r2SCAN+rVV10 predicts that olivine-type Mn2GeTe4 has a formation energy relative to the convex hull of 36 meV per atom, a cohesive energy per atom of 3.32 eV/atom, a DOS at EF of 0.11 per eV per atom, a band value of the electronic specific heat coefficient of 1.75 mJ/(mol K²), a crystal density of 5.73 g cm⁻³ and an E_form (SOC) of -0.316 eV/atom.

r²SCAN predicts that Cu2 Ni2 Zn7 (Imm2) has a formation energy relative to the convex hull of 60 meV per atom, a cohesive energy per atom of 2.61 eV/atom, a DOS at EF of 0.30 per eV per atom, a band value of the electronic specific heat coefficient of 7.7 mJ/(mol K²) and a crystal density of 8.26 g cm⁻³.

r²SCAN gives La1 Pd2 Sc1 Zn2 (P-3m1) a formation energy relative to the convex hull of 27 meV per atom, a cohesive energy per atom of 3.89 eV/atom, a DOS at EF of 0.77 per eV per atom, a band value of the electronic specific heat coefficient of 10.92 mJ/(mol K²) and a crystal density of 7.37 g cm⁻³.

r²SCAN predicts that Zr4GaGe7 (I-4m2) has a formation energy relative to the convex hull of 0.0 meV per atom, a cohesive energy per atom of 5.03 eV/atom, a DOS at EF of 0.23 per eV per atom, a band value of the electronic specific heat coefficient of 6.6 mJ/(mol K²) and a crystal density of 7.20 g cm⁻³.

r²SCAN gives Ge1 Ir1 Sc1 (P-62m) a formation energy relative to the convex hull of 6 meV per atom, a cohesive energy per atom of 6.04 eV/atom, a DOS at EF of 0.28 per eV per atom, a band value of the electronic specific heat coefficient of 1.98 mJ/(mol K²), a crystal density of 10.46 g cm⁻³ and an E_form (SOC) of -1.018 eV/atom.

r²SCAN predicts that Ir1 La1 Mg1 (Pnma) has a formation energy relative to the convex hull of 0.0 meV per atom, a cohesive energy per atom of 4.91 eV/atom, a DOS at EF of 0.49 per eV per atom, a band value of the electronic specific heat coefficient of 3.45 mJ/(mol K²), a crystal density of 8.78 g cm⁻³ and an E_form (SOC) of -0.633 eV/atom.

r²SCAN predicts that Sr4Ce3PaN8 (R-3m) has a formation energy relative to the convex hull of 2 meV per atom, a cohesive energy per atom of 5.46 eV/atom, a DOS at EF of 0.56 per eV per atom, a band value of the electronic specific heat coefficient of 21.3 mJ/(mol K²), a crystal density of 6.72 g cm⁻³ and an E_form (SOC) of -1.480 eV/atom.

r2SCAN+rVV10 gives Br1 K8 O4 (C2/m) a formation energy relative to the convex hull of 110 meV per atom, a cohesive energy per atom of 2.78 eV/atom, a DOS at EF of 0.87 per eV per atom, a band value of the electronic specific heat coefficient of 26.5 mJ/(mol K²) and a crystal density of 1.83 g cm⁻³.